formula; space group; case; theory; remark; calculated band gap [eV]; observed
monoclinic NbPtS4; P2/m; -; GFN1-xTB (tight binding); doubtful: it relaxed to a cell whose proportions differ from the given one's by over 8%; 0.00; -
monoclinic AgIrLa2; P2_1/m; -; DFT (r2SCAN); -; 0.00; -
trigonal CaO6PtW; P312; at the lattice parameters of SrPtWO6; hybrid DFT (HSE06); -; 3.53; -
monoclinic Ir4VW; P2/m; 1/1 superlattice; hybrid DFT (HSE06); -; 0.00; -
orthorhombic CoCsS3U; Cmcm; -; hybrid DFT (HSE06); -; 1.81; -
tetragonal F4Fr2Yb; I4/mmm; -; hybrid DFT (HSE06); -; 0.65; -
hexagonal AlC2SiTi4; P-6m2; (11-20) facet, 4.5 Å thin film; HSE12; -; 0.00; -
trigonal Cd4Mg2S3Se3; P3m1; under biaxial strain of +2% in the (0001) plane, other dimensions fixed; DFT (PBEsol); -; 1.00; -
coulsonite (FeO4V2); -; -; B3LYP; -; 2.33; -
tetragonal NpOs2Si2; I4/mmm; -; r2SCAN+SOC; -; 0.00; -
orthorhombic GaGeSc; Cmmm; -; DFT (r2SCAN); -; 0.00; -
trigonal BaF6Ta2; P-31m; -; hybrid DFT (HSE06); -; 0.61; -
trigonal AgCoRu; P3m1; at the lattice parameters of RuIrCo; DFT (PBEsol); -; 0.00; -
MoIr3Si5; P3m1; -; hybrid DFT (HSE06); -; 0.00; -
orthorhombic Ni5Zr; Cmmm; uniaxial [010] strain of +0.8%; r2SCAN+SOC; -; 0.00; unstrained Ni5Zr (AuBe5 type, F-43m): band gap 0 eV (a metal, no gap)
monoclinic AgLa2OSb2; C2/m; -; BLYP; -; 0.00; -